Simulation summary

r²SCAN+rVV10 run on BaPbTe2 (I41/amd, no. 141) finished: magnetic moment per formula unit = 0.00 μB
r2SCAN run on ZrTaFe2Ir2Ga2 (P-4m2, no. 115) (remark: another spin order may be lower) finished: total magnetic moment per formula unit = 1.05 μ_B
r2SCAN run on K5IO6 (Cm, no. 8) finished: net magnetic moment = 0.00 μB per formula unit
r2SCAN run on Mo3B (I-4m2, no. 119) finished: total magnetic moment = 0.00 μB/formula unit
HSE06 run on defect chalcopyrite CdAl2S4 (I-4) finished: magnetic moment = 0.00 μB per formula unit
r2SCAN run on Rb2PbPuO6 (R-3m, no. 166) finished: magnetic moment per formula unit = 0.00 μB
r2SCAN run on CaRh5P3 (Cmcm, no. 63) finished: net magnetic moment = 0.00 μB/formula unit
r²SCAN+rVV10 run on Au3In20CrSe32 (Fmm2) (remark: the magnetic order is undecided) finished: total magnetic moment per formula unit = 0.00 μ_B
r²SCAN+U+rVV10 run on CrTiO3 (P-1, no. 2) finished: total spin moment = 0.00 μB/formula unit
PBEsol run on iron platinum (Pm-3m, no. 221) (remark: not the ground state) finished: total magnetic moment = 3.40 μB/formula unit
HSE06 run on BiInO3 (Pna21) finished: net moment per formula unit = 0.00 μB
r2SCAN run on Sc7Co2Te2 (Imm2, no. 44) finished: net moment = 0.00 μB/formula unit